Rb₅PBr₂ (P4/mmm) by PET-MAD-S 1.6+D3(BJ) (machine-learned potential) → unit cell volume 402.9 Å³, number of atoms in the cell 8, volume per atom 50.37 Å³
SnSiGe₂O₈ (P1̄) by PBEsol → unit cell volume 119.2 Å³, number of formula units Z 1, volume per atom 9.932 Å³
W₃Ge₂ (I4/mmm) by PBEsol → unit cell volume 152.2 Å³, number of formula units Z 2
Ni₄Pd₄Si₃Ge (I4mm) by PBEsol → unit cell volume 303.2 Å³, number of formula units Z 2
NbPt (Pnma) by r2SCAN → unit cell volume 265.2 Å³, number of atoms in the cell 16
MoTi₃N₂ (C2) by PET-OMat-S (machine-learned potential) → unit cell volume (Z = 2) 150.0 Å³
NiLaO₂ (P4/mmm) by HSE06 (remark: doubtful) → unit cell volume (Z = 1) 52.60 Å³, volume per atom 13.15 Å³
LaSrRbTeO₆ (F4̄3m) by PET-OMAD-S (machine-learned potential) → unit cell volume (40 atoms) 644.5 Å³
WMoN (I41md) by PBEsol → unit cell volume (Z = 4) 142.2 Å³, volume per atom 11.85 Å³
SnGeO₄ (Cmmm) by PBE → unit cell volume 133.2 Å³, number of formula units Z 2
body-centered cubic Ag₃PO₄ by HSE06 → unit cell volume (Z = 2) 223.4 Å³
Ga₂Sc₇Te₂ (Imm2) by r²SCAN+rVV10 → unit cell volume (22 atoms) 495.9 Å³
Sr₂SeS (P4/mmm) by r²SCAN+rVV10 → unit cell volume 115.4 Å³, number of formula units Z 1
ZnCdLi₂Sb₂ (R3m) by PET-MAD-S 1.6 (machine-learned potential) → unit cell volume (hexagonal axes, 18 atoms) 413.4 Å³
MoNbZr (Imma) by r²SCAN+SOC → unit cell volume 230.1 Å³, number of formula units Z 4
SnY₃As₄ (Pm3̄m) by PET-OMAD-S (machine-learned potential) → unit cell volume (8 atoms) 192.2 Å³
NiCeO₃ (R3̄c) by MS0 → unit cell volume (hexagonal axes) 330.5 Å³, number of formula units Z 6
ZrVCSn (P3m1) by PBEsol → unit cell volume 74.90 Å³, number of formula units Z 1
CrBaO₂ (P4/mmm) by r²SCAN+U+rVV10 → unit cell volume 61.48 Å³, number of formula units Z 1, volume per atom 15.37 Å³
CuCo₄Ta₃ (Pmmm) by PBEsol → unit cell volume 103.2 Å³, number of formula units Z 1, volume per atom 12.89 Å³
Al₂CuAg (Imm2) by PBE → unit cell volume 122.6 Å³, number of atoms in the cell 8
HgCaBaAs₂ (Cmc2₁) by PET-MAD-S 1.6 (machine-learned potential) → unit cell volume (Z = 4) 567.3 Å³
TiCuRbN₂ (P4̄m2) by PET-MAD-S 1.6 (machine-learned potential) → unit cell volume 84.16 Å³, number of atoms in the cell 5, volume per atom 16.83 Å³
AlAuIrZr (F4̄3m) by r2SCAN → unit cell volume (Z = 4) 271.9 Å³